Computed values

At the r²SCAN level, Ac2BiHO [#119] shows an unsigned quadrupole coupling constant (QCC) of H of 0.0032 MHz and a highest zero-field quadrupole resonance frequency of the H nuclei of 0.0024 MHz. At the r²SCAN level, Ga3Ge2PtSr3 [#189] shows an unsigned quadrupole coupling constant (QCC) of Ga of 25.2 MHz, a highest zero-field quadrupole resonance frequency of the Ga nuclei of 12.9 MHz, an electric field gradient Vzz at Ge of -20.7 ×10²¹ V/m², an asymmetry parameter η of the Ge EFG tensor of 0.00, an unsigned quadrupole coupling constant (QCC) of Ge of 98.3 MHz and a highest zero-field quadrupole resonance frequency of the Ge nuclei of 16.4 MHz. At the r²SCAN level, Cu2GaPdSr [#44] shows an unsigned quadrupole coupling constant (QCC) of Pd of 94.3 MHz, a highest zero-field quadrupole resonance frequency of the Pd nuclei of 26.4 MHz, an electric field gradient Vzz at Ga of -2.44 ×10²¹ V/m², an asymmetry parameter η of the Ga EFG tensor of 0.57, an unsigned quadrupole coupling constant (QCC) of Ga of 10.1 MHz and a highest zero-field quadrupole resonance frequency of the Ga nuclei of 5.32 MHz. According to r²SCAN, CoNi2Zr8 [#139] has an unsigned quadrupole coupling constant (QCC) of Ni of 7.07 MHz and a highest zero-field quadrupole resonance frequency of the Ni nuclei of 3.54 MHz. According to r²SCAN, Sr2MgZn6 [P-3m1] has an unsigned quadrupole coupling constant (QCC) of Mg of 0.954 MHz, a highest zero-field quadrupole resonance frequency of the Mg nuclei of 0.286 MHz, an electric field gradient Vzz at Zn of -1.81 ×10²¹ V/m², an asymmetry parameter η of the Zn EFG tensor of 0.66, an unsigned quadrupole coupling constant (QCC) of Zn of 5.34 MHz and a highest zero-field quadrupole resonance frequency of the Zn nuclei of 1.50 MHz. According to r2SCAN+rVV10, C10H4Cl8N2Zn [#102] has an unsigned quadrupole coupling constant (QCC) of N of 3.01 MHz, a highest zero-field quadrupole resonance frequency of the N nuclei of 2.27 MHz, an electric field gradient Vzz at H of 2.74 ×10²¹ V/m², an asymmetry parameter η of the H EFG tensor of 0.09, an unsigned quadrupole coupling constant (QCC) of H of 0.189 MHz and a highest zero-field quadrupole resonance frequency of the H nuclei of 0.146 MHz. At the r2SCAN+U+rVV10 level, AgCrCs2I6 [#225] shows an unsigned quadrupole coupling constant (QCC) of I of 862 MHz and a highest zero-field quadrupole resonance frequency of the I nuclei of 259 MHz. According to r2SCAN+U, Cs2F12V3Zn [#166] has an unsigned quadrupole coupling constant (QCC) of Zn of 3.12 MHz, a highest zero-field quadrupole resonance frequency of the Zn nuclei of 0.937 MHz, an electric field gradient Vzz at V of -4.79 ×10²¹ V/m², an asymmetry parameter η of the V EFG tensor of 0.10, an unsigned quadrupole coupling constant (QCC) of V of 6.02 MHz and a highest zero-field quadrupole resonance frequency of the V nuclei of 1.29 MHz. According to r2SCAN+rVV10, BaRb2SnTe4 [#121] has an unsigned quadrupole coupling constant (QCC) of Ba of 55.4 MHz, a highest zero-field quadrupole resonance frequency of the Ba nuclei of 27.7 MHz, an electric field gradient Vzz at Sn of 0.036 ×10²¹ V/m², an asymmetry parameter η of the Sn EFG tensor of 0.00, an electric field gradient Vzz at Te of 55.2 ×10²¹ V/m² and an asymmetry parameter η of the Te EFG tensor of 0.14. At the r²SCAN level, LaNaO12Sr2Ti4 [#111] shows an unsigned quadrupole coupling constant (QCC) of La of 43.1 MHz, a highest zero-field quadrupole resonance frequency of the La nuclei of 9.23 MHz, an electric field gradient Vzz at Ti of -1.01 ×10²¹ V/m², an asymmetry parameter η of the Ti EFG tensor of 0.56, an unsigned quadrupole coupling constant (QCC) of Ti of 6.02 MHz and a highest zero-field quadrupole resonance frequency of the Ti nuclei of 1.25 MHz. At the r²SCAN level, CoRh4V4 [#139] shows an unsigned quadrupole coupling constant (QCC) of Co of 37.1 MHz, a highest zero-field quadrupole resonance frequency of the Co nuclei of 7.94 MHz, an electric field gradient Vzz at Rh of -3.07 ×10²¹ V/m² and an asymmetry parameter η of the Rh EFG tensor of 0.39. According to r²SCAN, Al2Ga2Sn [#127] has an unsigned quadrupole coupling constant (QCC) of Al of 1.97 MHz, a highest zero-field quadrupole resonance frequency of the Al nuclei of 0.552 MHz, an electric field gradient Vzz at Sn of -6.06 ×10²¹ V/m² and an asymmetry parameter η of the Sn EFG tensor of 0.00. According to r²SCAN, CaCuNi4 [#187] has an unsigned quadrupole coupling constant (QCC) of Cu of 23.0 MHz and a highest zero-field quadrupole resonance frequency of the Cu nuclei of 11.5 MHz. At the r2SCAN+rVV10 level, Cl2Ga2I6Pt [#12] shows an unsigned quadrupole coupling constant (QCC) of Cl of 38.4 MHz and a highest zero-field quadrupole resonance frequency of the Cl nuclei of 19.2 MHz. According to r²SCAN, BiCa2Na3O6 [#70] has an unsigned quadrupole coupling constant (QCC) of Bi of 28.8 MHz and a highest zero-field quadrupole resonance frequency of the Bi nuclei of 4.43 MHz. At the r²SCAN level, MgCo2Ga [P4/mmm] shows an unsigned quadrupole coupling constant (QCC) of Co of 14.8 MHz, a highest zero-field quadrupole resonance frequency of the Co nuclei of 3.13 MHz, an electric field gradient Vzz at Ga of 2.75 ×10²¹ V/m², an asymmetry parameter η of the Ga EFG tensor of 0.00, an unsigned quadrupole coupling constant (QCC) of Ga of 11.4 MHz and a highest zero-field quadrupole resonance frequency of the Ga nuclei of 5.69 MHz. According to r²SCAN, CuNi3Pd2Te8 [#160] has an unsigned quadrupole coupling constant (QCC) of Ni of 7.76 MHz and a highest zero-field quadrupole resonance frequency of the Ni nuclei of 3.92 MHz. According to r2SCAN+rVV10, Br6MgTlY [#163] has an unsigned quadrupole coupling constant (QCC) of Mg of 0.588 MHz, a highest zero-field quadrupole resonance frequency of the Mg nuclei of 0.177 MHz, an electric field gradient Vzz at Br of -10.7 ×10²¹ V/m², an asymmetry parameter η of the Br EFG tensor of 0.11, an unsigned quadrupole coupling constant (QCC) of Br of 79.7 MHz and a highest zero-field quadrupole resonance frequency of the Br nuclei of 39.9 MHz. According to r²SCAN, CTiV [#122] has an unsigned quadrupole coupling constant (QCC) of V of 10.5 MHz, a highest zero-field quadrupole resonance frequency of the V nuclei of 2.10 MHz, an electric field gradient Vzz at C of 0.36 ×10²¹ V/m² and an asymmetry parameter η of the C EFG tensor of 0.35. According to r2SCAN+rVV10, C15H19CoO [#2] has an unsigned quadrupole coupling constant (QCC) of O of 10.9 MHz and a highest zero-field quadrupole resonance frequency of the O nuclei of 3.25 MHz. At the r²SCAN level, InNi2Pt [#139] shows an unsigned quadrupole coupling constant (QCC) of In of 47.6 MHz and a highest zero-field quadrupole resonance frequency of the In nuclei of 7.94 MHz. According to r²SCAN, B2C2La [#140] has an unsigned quadrupole coupling constant (QCC) of B of 1.48 MHz, a highest zero-field quadrupole resonance frequency of the B nuclei of 0.745 MHz, an electric field gradient Vzz at C of 2.12 ×10²¹ V/m² and an asymmetry parameter η of the C EFG tensor of 0.06. According to r2SCAN+rVV10, As2SbSe3Y6 [#12] has an unsigned quadrupole coupling constant (QCC) of As of 10.3 MHz and a highest zero-field quadrupole resonance frequency of the As nuclei of 5.25 MHz. According to r2SCAN+rVV10, Br6Rb2SnSr [#14] has an unsigned quadrupole coupling constant (QCC) of Sr of 6.81 MHz, a highest zero-field quadrupole resonance frequency of the Sr nuclei of 1.13 MHz, an electric field gradient Vzz at Sn of 1.27 ×10²¹ V/m² and an asymmetry parameter η of the Sn EFG tensor of 0.39.